Calculated properties

| compound | space group | system | functional | remark | result |
|---|---|---|---|---|---|
| NbVP | Pnma | dilute Mn solute | DFT-r2SCAN | it replaces V; with a chemical potential of -0.76 eV for the replaced atom | solution energy relative to the elemental solute -0.23 eV |
| Ag | Fm-3m | Zr in dilute solid solution | DFT-r2SCAN | it replaces Ag | solution energy relative to the elemental solute 0.43 eV; ΔH_sol at saturation 0.67 eV; change in volume on solute incorporation 4.9 Å³ per solute atom; vacancy–solute binding energy at the most strongly binding neighbor site -0.10 eV |